DFT results

- Cs8I4Br3 (space group C2/m): r2SCAN+rVV10 electron population outside the atomic regions per formula unit 0.40
- Ba2Sr3As3 (space group P63/mcm): r2SCAN+rVV10 electron population outside the atomic regions per formula unit 0.33
- Ca5Sn2Bi (space group I4/mcm): DFT-r2SCAN electron population outside the atomic regions per formula unit 0.36
- Sc6Hf2Zr (space group P-6m2): DFT-r2SCAN electron population outside the atomic regions per formula unit 0.16
- Y2Sc2Rh (space group C2/c): DFT-r2SCAN electron population outside the atomic regions per formula unit 0.36
- CuBe2 (space group Fd-3m): DFT-r2SCAN electron population outside the atomic regions per formula unit 2.14
- Mg14TiCu (space group P-6m2): DFT-r2SCAN electron population outside the atomic regions per formula unit 0.30
- Y4AuS2 (space group Cmcm): DFT-r2SCAN electron population outside the atomic regions per formula unit 0.16
- La6P5 (space group C2/m): r2SCAN+rVV10 electron population outside the atomic regions per formula unit 0.20